1. Sc5AuSb2 (space group Pbam): DFT-r2SCAN Fermi-level density of states 0.73 per eV per atom
2. ScCoPtIn (space group F-43m): DFT-r2SCAN Fermi-level density of states 0.27 per eV per atom